Calculated properties

According to PBEsol, TiVO4 [P-421m] has a cell volume of 119.8 Å³, a number of formula units Z of 2 and a volume per atom of 9.980 Å³. At the PBEsol level, IrSi2 [C2/m] shows a conventional cell volume (12 atoms) of 176.5 Å³. According to PBEsol, Ag2BaNb2O7 [I4/mmm] has a unit cell volume of 335.3 Å³ and a number of atoms in the cell of 24. At the rev-vdW-DF2 level, Lu2TaNbSe8 [C2] shows a cell volume V of 578.8 Å³ and a number of formula units Z of 2. According to rigid-ion Morse (force field), Ba2SrSn3O9 [P-3m1] has a cell volume V (15 atoms) of 207.8 Å³. At the PBEsol level, Sn4SiGe3 [P3m1] shows a unit cell volume (8 atoms) of 224.9 Å³ and a volume per atom of 28.11 Å³. According to PBE+D3(BJ), lithium thiophosphate [I-42m] has a cell volume (16 atoms) of 296.9 Å³. At the PBEsol level, SrPd2In [P63/mmc] shows a volume of the unit cell of 184.4 Å³, a number of atoms in the cell of 8 and a volume per atom of 23.05 Å³. At the PBEsol level, montroydite (HgO) [Pnma] shows a conventional cell volume of 131.5 Å³ and a number of formula units Z of 4. At the r2SCAN-L level, Ge5SSeTe3 [Cm] shows a unit cell volume of 532.4 Å³ and a number of formula units Z of 2. According to PET-OMat-S (machine-learned potential), TiV3Mn4 [Pmmm] has a cell volume V of 97.43 Å³ and a number of atoms in the cell of 8. According to r2SCAN, LaNiZn [P-62m] has a unit-cell volume of 177.6 Å³ and a number of atoms in the cell of 9. According to r2SCAN, lutetium oxychloride [C2/m] has a volume of the unit cell of 469.0 Å³, a number of formula units Z of 8 and a volume per atom of 19.54 Å³. According to r2SCAN, ZrOsTe [F-43m] has a cell volume V of 253.3 Å³ and a number of atoms in the cell of 12. At the r2SCAN level, Ta4Au2CN [P-3m1] shows a volume of the conventional unit cell (Z = 1) of 117.0 Å³. According to PBEsol+D4, 2H-copper gallium oxide [P63/mmc] has a unit cell volume of 85.75 Å³ and a number of atoms in the cell of 8. According to r2SCAN, TiO2 [P6222] has a cell volume (Z = 3) of 177.2 Å³. According to r2SCAN, LaCoSb2 [P4/nmm] has a cell volume V (8 atoms) of 198.3 Å³. At the r2SCAN+D3(BJ)-ATM level, TiIrO4 [Cmmm] shows a unit cell volume (12 atoms) of 126.6 Å³. At the SevenNet-l3i5 (machine-learned potential) level, V2Mn [P-3m1] shows a volume of the unit cell (Z = 1) of 37.83 Å³ and a volume per atom of 12.61 Å³. At the PBE+D3(BJ) level, Hg2BiBr [R-3m] shows a cell volume (hexagonal axes) of 354.5 Å³ and a number of formula units Z of 3. At the PBE level, AuNiB [Pmn21] shows a unit-cell volume of 73.65 Å³ and a number of formula units Z of 2. At the PBEsol level, stannite Cu2CdGeSe4 [I-42m] shows a cell volume V (16 atoms) of 362.0 Å³. According to r2SCAN, MgCaScIn [F-43m] has a cell volume (Z = 4) of 404.7 Å³. At the r2SCAN level, Ni4Al3Ge [Im-3m] shows a unit cell volume of 188.6 Å³, a number of formula units Z of 2 and a volume per atom of 11.79 Å³. At the HSE06 level, Ga2BNSb2 [Imm2] shows a cell volume (Z = 2) of 228.1 Å³. According to PBEsol, Ga5AlN3Sb3 [R3] has a unit cell volume (hexagonal axes, Z = 3) of 670.6 Å³. According to r2SCAN, CaAg4O3 [P63/mmc] has a volume of the unit cell (16 atoms) of 228.6 Å³. According to r2SCAN, LaYCrO6 [P1] has a unit cell volume (Z = 8) of 987.1 Å³. At the PET-MAD-S 1.6 (machine-learned potential) level, HfVCN [P-6m2] shows a cell volume V (Z = 2) of 82.45 Å³. According to r2SCANh, KMo2O5 [P-1] has a volume of the conventional unit cell of 409.3 Å³ and a number of formula units Z of 4. According to PBEsol, TiN [F-43m] has a unit-cell volume of 94.39 Å³ and a number of atoms in the cell of 8.